First-principles data

| Formula | Space group | Case | Method | Remark | Formation energy [eV/atom] | experiment |
|---|---|---|---|---|---|---|
| B6O | R-3m | - | optB88-vdW | - | -0.76 | - |
| InSbS3 | No. 62 | - | r2SCAN+rVV10 | - | -0.56 | - |
| BiMnSn2Te5 | P21 | - | r2SCAN+rVV10 | - | -0.25 | - |
| MgNiGeO4 | Imma | - | r2SCAN+U | - | -2.13 | - |
| EuBiW2O9 (europium bismuth tungsten oxide) | No. 62 | - | DFT-PBE | - | -2.19 | - |
| WHfS2Te2 | No. 156 | - | vdW-DF | - | -0.76 | - |
| SrBi2Nb2O9 (strontium bismuth niobium oxide) | No. 36 | - | RPBE | - | -2.13 | - |
| TlPuO3 (thallium plutonium oxide) | No. 227 | - | DFT-r2SCAN | - | -2.33 | - |
| Ti-Mo-Ni-Co compound TiMoNiCo5 | No. 25 | - | DFT-r2SCAN | doubtful | -0.04 | - |
| Nb10Sn3Ge3 | Fmm2 | - | DFT-r2SCAN | - | -0.37 | - |
| Mg-Y-Pt compound MgYPt4 | No. 216 | - | DFT (LDA) | - | -0.92 | - |
| Co2B (cobalt boride) | No. 62 | - | DFT-r2SCAN | - | -0.09 | - |
| HgBa2Se2F2 | No. 115 | - | SevenNet-0+D3(BJ) (machine-learned potential) | - | -2.36 | - |
| KPbVO4 (potassium lead vanadium oxide) | No. 62 | - | DFT-r2SCAN | - | -2.23 | - |
| La-Ni-Cu compound LaNi2Cu2 | No. 139 | - | DFT-r2SCAN | - | -0.12 | - |
| La3Y2Si5 | C2/m | - | DFT-r2SCAN | - | -0.84 | - |
| Li6MnCl8 (lithium manganese chloride) | No. 225 | - | r2SCAN+U | - | -1.97 | - |
| Ba8Bi5S (barium bismuth sulfide) | No. 82 | - | r2SCAN+rVV10 | - | -1.34 | - |
| Zr-Ru compound Zr4Ru | No. 166 | - | MS-PBEl | doubtful: it includes the strain energy of another functional's geometry | -0.25 | - |
| CeNi4Si (cerium nickel silicide) | No. 65 | - | DFT-r2SCAN | - | -0.56 | - |
| MoReSn2S8 (molybdenum rhenium tin sulfide) | No. 187 | - | r2SCAN+D3(BJ) | - | -0.43 | - |
| La-Pt-Ga compound La3Pt8Ga | No. 160 | - | DFT-r2SCAN | - | -1.03 | - |
| rock salt BaTe | - | - | LAK | - | -2.00 | formation enthalpy = -269.6 kJ/mol |
| Bi1.25Ir0.75Te3 | No. 166 | randomly mixed alloy | r2SCAN+rVV10 | - | -0.17 | - |
| Ta4RhIn | I422 | - | DFT-PBEsol | - | 0.12 | - |
| Sc-Hf compound ScHf3 | No. 194 | - | DFT-r2SCAN | - | 0.01 | - |
| Li2ScInS4 (lithium scandium indium sulfide) | No. 10 | - | DFT-r2SCAN | - | -1.54 | - |
| In1.5Gd0.5O3 | No. 206 | randomly mixed alloy | DFT-r2SCAN | - | -2.29 | - |
| rock-salt ThC | Fm-3m | - | DFT-PBE | - | -0.28 | formation enthalpy = -29.6 kcal/mol, or -0.642 eV/atom (298.15 K, combustion calorimetry) |
| Sr8MnGe (strontium manganese germanide) | No. 194 | - | DFT-r2SCAN | - | -0.16 | - |
| MnFe3B4 (manganese iron boride) | No. 7 | - | DFT-r2SCAN | doubtful: it includes the strain energy of another functional's geometry | -0.31 | - |
| Zr2Ru3CoSi2Ge | Amm2 | - | BEEF-vdW | - | -0.59 | - |